At the r2SCAN level, Y3Ga in Immm shows an energy above the convex hull of 77 meV/atom, a cohesion energy of 4.13 eV atom⁻¹, a DOS at EF of 0.83 per eV per atom, a bare electronic specific heat coefficient γ of 7.80 mJ/(mol K²) and a mass density of 5.01 g cm⁻³.
According to r2SCAN, Y2Mg2Cu3 in C2/m has an energy above the convex hull of 95 meV/atom, a cohesion energy of 3.45 eV atom⁻¹, a DOS at EF of 0.50 per eV per atom, a bare electronic specific heat coefficient γ of 8.26 mJ/(mol K²) and a mass density of 4.88 g cm⁻³.
According to r2SCAN, YFeRuSi2 in I-4m2 has an energy above the convex hull of 27 meV/atom, a cohesion energy of 5.63 eV atom⁻¹, a DOS at EF of 0.49 per eV per atom, a bare electronic specific heat coefficient γ of 5.75 mJ/(mol K²) and a mass density of 6.28 g cm⁻³.
According to r2SCAN, Mn6FeZnN2 in P4/mmm has an energy above the convex hull of 26 meV/atom, a cohesion energy of 3.81 eV atom⁻¹, a DOS at EF of 0.41 per eV per atom, a bare electronic specific heat coefficient γ of 9.7 mJ/(mol K²) and a mass density of 6.55 g cm⁻³.
According to r2SCAN, LaYMn4Ge4 in P4/mmm has an energy above the convex hull of 0.0 meV/atom, a cohesion energy of 4.27 eV atom⁻¹, a DOS at EF of 0.48 per eV per atom, a bare electronic specific heat coefficient γ of 11.4 mJ/(mol K²) and a mass density of 6.49 g cm⁻³.
At the PBEsol+DMFT level, Sc3Rh2Zn in P4/mmm shows a Sommerfeld parameter γ of 6.294 mJ/(mol K²).
At the PBEsol+DMFT level, NiVO4 in P2/c shows a Sommerfeld parameter γ of 31.740 mJ/(mol K²).
At the r2SCAN level, Ca2Zn5Ge in Cmcm shows an energy above the convex hull of 38 meV/atom, a cohesion energy of 2.29 eV atom⁻¹, a DOS at EF of 0.52 per eV per atom, a bare electronic specific heat coefficient γ of 9.76 mJ/(mol K²) and a mass density of 5.18 g cm⁻³.
At the r2SCAN level, ZrTiZnN in Cmcm shows an energy above the convex hull of 0.0 meV/atom, a cohesion energy of 5.37 eV atom⁻¹, a DOS at EF of 0.50 per eV per atom, a bare electronic specific heat coefficient γ of 4.76 mJ/(mol K²) and a mass density of 6.51 g cm⁻³.
According to r2SCAN, LaZnGa4 in Cmcm has an energy above the convex hull of 107 meV/atom, a cohesion energy of 3.18 eV atom⁻¹, a DOS at EF of 0.34 per eV per atom, a bare electronic specific heat coefficient γ of 4.80 mJ/(mol K²) and a mass density of 6.79 g cm⁻³.
According to r²SCAN+rVV10, SnO in Pmn21 has a vibrational entropy at 50 K of 8.4 J/(mol K), a vibrational entropy at 100 K of 21.0 J/(mol K), a vibrational entropy at 200 K of 41.8 J/(mol K), a vibrational entropy at 298 K of 57.6 J/(mol K), a vibrational entropy at 600 K of 89.4 J/(mol K) and a vibrational entropy at 1000 K of 114.2 J/(mol K). When SnO (P4/nmm) is measured, the standard entropy is 56 J/(mol K) (298 K).
According to PBEsol+DMFT, MgNi2AuN in P4/mmm has a Sommerfeld parameter γ of 11.540 mJ/(mol K²).
According to PBEsol+DMFT, Sc2Ru3Co in R-3m (-1% axial strain in the [0001] direction) has a Sommerfeld parameter γ of 16.458 mJ/(mol K²).
According to PBEsol+DMFT, CoNi7B4 in Amm2 (+2% strain along the [001] axis, no transverse cell relaxation) has a Sommerfeld parameter γ of 29.09 mJ/(mol K²).
At the r2SCAN level, Hf4Co7Ge6 in Im-3m shows a Cv(50 K) of 90 J/(mol K), a Cv(100 K) of 240 J/(mol K), a Cv(200 K) of 360 J/(mol K), a Cv(298 K) of 393 J/(mol K), a Cv(600 K) of 416 J/(mol K) and a Cv(1000 K) of 422 J/(mol K).
According to r2SCAN, VCoB in P-62m has an energy above the convex hull of 66 meV/atom, a cohesion energy of 5.74 eV atom⁻¹, a DOS at EF of 0.37 per eV per atom, a bare electronic specific heat coefficient γ of 2.58 mJ/(mol K²) and a mass density of 7.07 g cm⁻³.
According to PBEsol, ordered Sr0.5Ca0.5Cu2Si2 in Cmmm has an orientation-averaged linear thermal expansion coefficient αL(300 K) of 12.81 ppm/°C, an average Grüneisen parameter at 300 K of 1.621, a Cp at 300 K of 117.15 J/(mol K) and a S_298.15 of 146.45 J/(mol K).
At the r²SCAN+rVV10 level, Y6Bi5Se in C2/m shows an energy above the convex hull of 5 meV/atom, a cohesion energy of 4.74 eV atom⁻¹, a DOS at EF of 0.20 per eV per atom, a bare electronic specific heat coefficient γ of 5.8 mJ/(mol K²), a mass density of 7.67 g cm⁻³ and a SOC-corrected formation energy of -1.268 eV atom⁻¹.
According to PBEsol+DMFT, TiPt3Zn2 in P4/mmm has a Sommerfeld parameter γ of 9.804 mJ/(mol K²).
At the r²SCAN, harmonic, at constant volume level, Ti2Sn3O10 in Cmm2 shows a Cv (r2SCAN, harmonic, T = 298 K) of 278 J/(mol K).
At the PBEsol+DMFT level, Cu2AuGaS4 in I-42m shows a Sommerfeld parameter γ of 17.560 mJ/(mol K²).
At the r2SCAN level, PtSn4 in P4/nbm shows an energy above the convex hull of 71 meV/atom, a cohesion energy of 3.94 eV atom⁻¹, a DOS at EF of 0.45 per eV per atom, a bare electronic specific heat coefficient γ of 5.30 mJ/(mol K²), a mass density of 9.27 g cm⁻³ and a SOC-corrected formation energy of -0.179 eV atom⁻¹.
According to r2SCAN, Ba2Au3Al4Sn in P-4m2 has an energy above the convex hull of 72 meV/atom, a cohesion energy of 3.79 eV atom⁻¹, a DOS at EF of 0.48 per eV per atom, a bare electronic specific heat coefficient γ of 11.4 mJ/(mol K²), a mass density of 7.75 g cm⁻³ and a SOC-corrected formation energy of -0.611 eV atom⁻¹.
At the r2SCAN level, SnP2O6 in Cc shows a vibrational entropy at 50 K of 26.1 J/(mol K), a vibrational entropy at 100 K of 62.1 J/(mol K), a vibrational entropy at 200 K of 126.0 J/(mol K), a vibrational entropy at 298 K of 178.2 J/(mol K), a vibrational entropy at 600 K of 297.0 J/(mol K) and a vibrational entropy at 1000 K of 400.5 J/(mol K).
According to PBEsol+DMFT, TiAuZnSn in Pmmm has a Sommerfeld parameter γ of 5.080 mJ/(mol K²).
According to r2SCAN, SnGeO3 in C2/c has a vibrational entropy at 50 K of 11.0 J/(mol K), a vibrational entropy at 100 K of 36.0 J/(mol K), a vibrational entropy at 200 K of 82.5 J/(mol K), a vibrational entropy at 298 K of 118.5 J/(mol K), a vibrational entropy at 600 K of 193.5 J/(mol K) and a vibrational entropy at 1000 K of 254.5 J/(mol K).
According to r2SCAN, Y2NiIrSi4 in Amm2 has an energy above the convex hull of 23 meV/atom, a cohesion energy of 5.77 eV atom⁻¹, a DOS at EF of 0.38 per eV per atom, a bare electronic specific heat coefficient γ of 7.12 mJ/(mol K²), a mass density of 6.60 g cm⁻³ and a SOC-corrected formation energy of -0.926 eV atom⁻¹.
At the r²SCAN+rVV10 level, SrTe2F10 in C2/c shows a Cv(50 K) of 74 J/(mol K), a Cv(100 K) of 150 J/(mol K), a Cv(200 K) of 237 J/(mol K), a Cv(298 K) of 276 J/(mol K), a Cv(600 K) of 309 J/(mol K) and a Cv(1000 K) of 318 J/(mol K).
At the r²SCAN+rVV10 level, K2LiTiAs2 in Ibam shows a Cv(50 K) of 46.8 J/(mol K), a Cv(100 K) of 94.2 J/(mol K), a Cv(200 K) of 129.6 J/(mol K), a Cv(298 K) of 139.8 J/(mol K), a Cv(600 K) of 147.0 J/(mol K) and a Cv(1000 K) of 148.8 J/(mol K).
According to r²SCAN+U, SrNiCmO4 in I4mm has an energy above the convex hull of 18 meV/atom, a DOS at EF of 0.14 per eV per atom, a bare electronic specific heat coefficient γ of 0.40 ×10⁻⁴ k_B/K per atom, a mass density of 8.63 g cm⁻³, a total moment μ_tot of 8 μB per formula unit and a SOC-corrected formation energy of -2.566 eV atom⁻¹.
According to r2SCAN, Y5ScAs6 in C2/m has an energy above the convex hull of 15 meV/atom, a cohesion energy of 5.25 eV atom⁻¹, a DOS at EF of 0.08 per eV per atom, a bare electronic specific heat coefficient γ of 2.3 mJ/(mol K²) and a mass density of 5.41 g cm⁻³.
According to PBEsol+DMFT, TiCo in Pnma has a Sommerfeld parameter γ of 5.284 mJ/(mol K²).